[r2SCAN meta-GGA] MgCo3Zn2 [C2/m] (remark: the magnetic order is undecided): net magnetic moment μ = 0.82 Bohr magnetons per atom
[HSE06 + SOC] Y2ZnSe4 spinel, n-type conduction: Seebeck coefficient at 900 K and a carrier concentration of 1e+18 cm⁻³ = -438 μV/K, Seebeck coefficient at 900 K and a carrier concentration of 1e+19 cm⁻³ = -255 μV/K, Seebeck coefficient at 900 K and a carrier concentration of 1e+20 cm⁻³ = -100 μV/K
[r²SCAN+rVV10] monoclinic C12H10Hg [P2_1/c]: energy above hull (E_hull) = 218 meV atom⁻¹, cohesive energy = 4.99 eV per atom, calculated density = 2.59 g/cm³, ΔH_f (incl. SOC) = 0.075 eV per atom
[r2SCAN meta-GGA] rhombohedral Li7TaO6 [R3], +0.5% isotropic strain within the (10-10) plane (remark: doubtful): m_e* = 2.65 m_0